- LaYSc2Au4Ga4 [C2/m]: DFT-r2SCAN unit cell volume (24 atoms) 487.9 Å³
- Ba2Cu3S5 [Cmmm]: DFT-r2SCAN unit cell volume 479.7 Å³, number of formula units Z 2
- Mn2Mo3O8 [P6_3mc]: DFT-r2SCAN unit cell volume (26 atoms) 296.1 Å³, volume per atom 11.39 Å³
- LiSc3Al2 [P4/nmm]: DFT-r2SCAN unit cell volume 236.9 Å³, number of formula units Z 2
- rock-salt TaC [Fm-3m]: DFT-r2SCAN unit cell volume (8 atoms) 88.80 Å³, volume per atom 11.10 Å³
- rutile magnesium fluoride: DFT-PBEsol unit cell volume (6 atoms) 65.36 Å³
- Ba24ThZr2RuO32 [P4/mmm]: DFT-r2SCAN unit cell volume (60 atoms) 1270 Å³, volume per atom 21.16 Å³
- rutile SnO2 [P42/mnm]: DFT-HSE06 unit cell volume 72.10 Å³, number of formula units Z 2